Computed values

| compound | symmetry | system | theory | remark | result | measured |
|---|---|---|---|---|---|---|
| CaMnIn$_{4}$O$_{8}$ | R3m | - | r²SCAN+U | - | energy above the convex hull 54 meV atom⁻¹; DOS(E$_{F}$) 0.04 per eV per atom; Sommerfeld parameter γ from the bare DOS at E$_{F}$ 1.3 mJ/(mol K²); density 5.90 g/cm³ | - |
| amorphous Ge23Te48Se29 | - | - | r²SCAN+rVV10 | a learned potential made the glass | vibrational entropy at 300 K 5.46 k_B per atom; zero-point energy (ZPE) 22.7 meV atom⁻¹ | - |
| Mo2RuB2 | Pnnm | - | DFT (r2SCAN) | - | energy above the convex hull 15 meV atom⁻¹; cohesive energy per atom 6.39 eV per atom; DOS(E$_{F}$) 0.64 per eV per atom; Sommerfeld parameter γ from the bare DOS at E$_{F}$ 7.55 mJ/(mol K²); density 9.49 g/cm³ | - |
| Sc$_{6}$In$_{2}$CN | Fm$\bar{3}$m | - | DFT (PBEsol) | - | average linear CTE at 300 K 8.118 ppm/K; thermodynamic Grüneisen parameter γ$_{th}$ at 300 K 1.306; constant-pressure heat capacity at 300 K 221.4 J/(mol K); standard entropy at 298.15 K 256.8 J/(mol K) | - |
| Ti$_{2}$AlN | P6$_{3}$/mmc | - | PBEsol+DMFT | - | electronic specific heat coefficient C$_{el}$/T 5.228 mJ/(mol K²) | Sommerfeld coefficient = 5.92 mJ/(mol K²) (MAX phase, low-temperature heat capacity) |
| glassy Ta–Nb–B–N (62 at.% Ta, 6 at.% Nb, 26 at.% B and 6 at.% N) | - | - | DFT (r2SCAN) | a learned potential made the glass | Fermi-level density of states 0.49 per eV per atom; bare Sommerfeld coefficient 1.4 ×10⁻⁴ k_B/K per atom | - |
| TiSn | P6/mmm | - | PBEsol+DMFT | - | electronic specific heat coefficient C$_{el}$/T 9.452 mJ/(mol K²) | - |
| Ag3Ga2AlSe6 | I-4 | - | DFT (r2SCAN) | - | average atomic volume at 300 K 24.95 Å^3/atom; ρ(300 K) 5.34 g/cm³; static-lattice bulk modulus 58 GPa; inverse compressibility at 0 K 57 GPa; inverse compressibility at 300 K 56 GPa; Cp at 300 K 284 J/(mol K) | - |
| tetragonal HfO$_{2}$ | - | - | DFT (PBEsol) | - | average linear CTE at 300 K 12.03 ppm/K; thermodynamic Grüneisen parameter γ$_{th}$ at 300 K 2.491; constant-pressure heat capacity at 300 K 58.35 J/(mol K); standard entropy at 298.15 K 62.16 J/(mol K) | HfO2 (monoclinic, P21/c): linear thermal expansion coefficient = 6.5 10⁻⁶/K (273 to 673 K); HfO2 (phase not stated): heat capacity = 60.3 J/(mol K) (298 K), standard entropy = 14.18 cal/(mol K) (298 K) |
| Ba₂O₆ScTe | Fm3̄m | - | DFT (r2SCAN) | - | energy above the convex hull 93 meV atom⁻¹; cohesive energy per atom 5.41 eV per atom; DOS(E$_{F}$) 0.29 per eV per atom; Sommerfeld parameter γ from the bare DOS at E$_{F}$ 6.7 mJ/(mol K²); density 6.25 g/cm³; ΔH$_{f}$ (incl. SOC) -2.657 eV per atom | - |
| NbMoCo$_{4}$ | P$\bar{3}$m1 | (10$\bar{1}$0) slab, slab thickness = 4.0 Å | PBEsol+DMFT | - | electronic specific heat coefficient C$_{el}$/T 54.246 mJ/(mol K²) | - |
| 2H-LiTaSe2 | P63/mmc | - | r²SCAN+rVV10, quasi-harmonic to first order, at constant pressure, with the electrons' part, if any | - | r2SCAN-calculated heat capacity Cp at 300 K 93.2 J/(mol K) | - |
| YScIn$_{2}$ | P4/mmm | - | DFT (r2SCAN) | - | energy above the convex hull 20 meV atom⁻¹; cohesive energy per atom 3.80 eV per atom; DOS(E$_{F}$) 0.60 per eV per atom; Sommerfeld parameter γ from the bare DOS at E$_{F}$ 5.68 mJ/(mol K²); density 6.19 g/cm³ | - |
| LaEuCoH$_{6}$ | F$\bar{4}$3m | - | DFT (r2SCAN) | - | energy above the convex hull 7 meV atom⁻¹; cohesive energy per atom 3.36 eV per atom; DOS(E$_{F}$) 0.016 per eV per atom; Sommerfeld parameter γ from the bare DOS at E$_{F}$ 0.36 mJ/(mol K²); density 6.10 g/cm³ | - |
| Au$_{5}$In$_{6}$ | C2/m | - | DFT (r2SCAN) | - | energy above the convex hull 97 meV atom⁻¹; cohesive energy per atom 3.06 eV per atom; DOS(E$_{F}$) 0.39 per eV per atom; Sommerfeld parameter γ from the bare DOS at E$_{F}$ 10.2 mJ/(mol K²); density 10.3 g/cm³; ΔH$_{f}$ (incl. SOC) -0.194 eV per atom | - |
| Nb$_{3}$N | Pnma | - | DFT (r2SCAN) | - | energy above the convex hull 76 meV atom⁻¹; cohesive energy per atom 6.73 eV per atom; DOS(E$_{F}$) 0.30 per eV per atom; Sommerfeld parameter γ from the bare DOS at E$_{F}$ 2.80 mJ/(mol K²); density 8.04 g/cm³ | - |
| Mg2Pt4Cu2B | I4/mmm | - | DFT (r2SCAN) | - | energy above the convex hull 0.0 meV atom⁻¹; cohesive energy per atom 5.06 eV per atom; DOS(E$_{F}$) 0.22 per eV per atom; Sommerfeld parameter γ from the bare DOS at E$_{F}$ 4.68 mJ/(mol K²); density 12.83 g/cm³; ΔH$_{f}$ (incl. SOC) -0.578 eV per atom | - |
| K$_{2}$Li$_{3}$FeO$_{4}$ | P2$_{1}$/c | - | r²SCAN+U | - | heat capacity C$_{v}$ at 50 K 31 J/(mol K); heat capacity C$_{v}$ at 100 K 83 J/(mol K); heat capacity C$_{v}$ at 200 K 158 J/(mol K); heat capacity C$_{v}$ at 298 K 197 J/(mol K); heat capacity C$_{v}$ at 600 K 234 J/(mol K); heat capacity C$_{v}$ at 1000 K 243 J/(mol K) | - |
| Nb$_{2}$CoNi$_{3}$ | P6$_{3}$/mmc | - | DFT (r2SCAN) | - | energy above the convex hull 88 meV atom⁻¹; cohesive energy per atom 5.40 eV per atom; DOS(E$_{F}$) 1.29 per eV per atom; Sommerfeld parameter γ from the bare DOS at E$_{F}$ 18.30 mJ/(mol K²); density 9.11 g/cm³ | - |
| Ni$_{2}$PtSn | Fm$\bar{3}$m | - | DFT (r2SCAN) | - | energy above the convex hull 117 meV atom⁻¹; cohesive energy per atom 4.75 eV per atom; DOS(E$_{F}$) 0.55 per eV per atom; Sommerfeld parameter γ from the bare DOS at E$_{F}$ 5.20 mJ/(mol K²); density 12.92 g/cm³; ΔH$_{f}$ (incl. SOC) -0.173 eV per atom | - |
| FePd | Pmma | - | DFT (r2SCAN) | - | energy above the convex hull 44 meV atom⁻¹; cohesive energy per atom 4.46 eV per atom; DOS(E$_{F}$) 0.62 per eV per atom; Sommerfeld parameter γ from the bare DOS at E$_{F}$ 2.94 mJ/(mol K²); density 9.77 g/cm³ | - |
| MnScThO$_{5}$ | Pc | - | PET-OMat, harmonic, at constant volume, on a structure that the potential relaxed and DFT didn't | - | MLIP harmonic C$_{V}$(298 K) 160.0 J/(mol K) | - |
| Ba$_{2}$CuO$_{4}$ | I4/mmm | - | PBEsol+DMFT | - | electronic specific heat coefficient C$_{el}$/T 2.401 mJ/(mol K²) | - |
| La$_{2}$PbSb | Cmcm | - | r²SCAN+rVV10 | - | energy above the convex hull 3 meV atom⁻¹; cohesive energy per atom 4.74 eV per atom; DOS(E$_{F}$) 0.52 per eV per atom; Sommerfeld parameter γ from the bare DOS at E$_{F}$ 4.96 mJ/(mol K²); density 7.38 g/cm³; ΔH$_{f}$ (incl. SOC) -1.175 eV per atom | - |